{"compound": "VFeNi6", "space_group": "#123", "method": "r²SCAN", "D(EF) [per eV per atom]": 0.37}
{"compound": "BaRuIn3", "space_group": "#221", "method": "r²SCAN", "D(EF) [per eV per atom]": 0.55}
{"compound": "TiCu3Au4", "space_group": "#51", "method": "r²SCAN", "D(EF) [per eV per atom]": 0.49}
{"compound": "K8In11", "space_group": "#167", "method": "r²SCAN", "D(EF) [per eV per atom]": 0.43}
{"compound": "SrNi3Ir2", "space_group": "Cmcm", "method": "r²SCAN", "D(EF) [per eV per atom]": 0.91}
{"compound": "Y4AuSe2S", "space_group": "#10", "method": "r²SCAN", "D(EF) [per eV per atom]": 0.54}
{"compound": "YPd5As", "space_group": "#123", "method": "r²SCAN", "D(EF) [per eV per atom]": 0.30}
{"compound": "MnRhPt2", "space_group": "#123", "method": "r²SCAN", "D(EF) [per eV per atom]": 0.76}
{"compound": "LaPd2Sn2", "space_group": "#139", "method": "r²SCAN", "D(EF) [per eV per atom]": 0.51}
{"compound": "BaIr2B2", "space_group": "I4/mmm", "method": "r²SCAN", "D(EF) [per eV per atom]": 0.23}
{"compound": "CaYTe2", "space_group": "#166", "method": "r2SCAN+rVV10", "D(EF) [per eV per atom]": 0.42}
{"compound": "BaIrPd2Ga4", "space_group": "#166", "method": "r²SCAN", "D(EF) [per eV per atom]": 0.45}
{"compound": "Ba2RhPt", "space_group": "#160", "method": "r2SCAN+rVV10", "D(EF) [per eV per atom]": 0.30}
{"compound": "UPd2Ge2", "space_group": "I4/mmm", "method": "r²SCAN", "D(EF) [per eV per atom]": 0.66}
{"compound": "K2U2TiSe6", "space_group": "#12", "method": "r2SCAN+rVV10", "D(EF) [per eV per atom]": 0.23}
{"compound": "Sc6Se2S", "space_group": "#14", "method": "r²SCAN", "D(EF) [per eV per atom]": 0.69}